GAM run on In2Ga2PSb3 (R3m, No. 160) finished: volume of the conventional unit cell (hexagonal axes, 24 atoms) = 764.8 Å³, volume per atom = 31.87 Å³